{"compound": "BiGaCrO6", "space_group": "P42nm", "method": "DFT-r2SCAN", "Bader volume averaged over Bi sites [Å³]": 12.5, "Bader volume averaged over Ga sites [Å³]": 7.0, "Bader volume averaged over Cr sites [Å³]": 6.8, "Bader volume averaged over O sites [Å³]": 12.0}
{"compound": "KNa2TlF6", "space_group": "R3", "method": "DFT-r2SCAN", "Vzz at the K nucleus [×10²¹ V/m²]": 1.75, "η of the EFG at K": 0.00, "magnitude of CQ(K) [MHz]": 2.56, "highest K NQR frequency [MHz]": 1.28, "Vzz at the Tl nucleus [×10²¹ V/m²]": 2.34, "η of the EFG at Tl": 0.00}
{"compound": "orthorhombic CaPbO3", "system": "positive charge carriers (holes)", "method": "HSE06 + SOC", "thermoelectric power (TEP) at 300 K with doping of 1e+18 per cubic centimetre [uV/K]": 576, "thermoelectric power (TEP) at 300 K with doping of 1e+19 per cubic centimetre [uV/K]": 381, "thermoelectric power (TEP) at 300 K with doping of 1e+20 per cubic centimetre [uV/K]": 217, "thermoelectric power (TEP) at 300 K with doping of 1e+21 per cubic centimetre [uV/K]": 108}
{"compound": "La5Y3O12", "space_group": "I212121", "method": "DFT-r2SCAN", "bulk modulus B0 [GPa]": 126}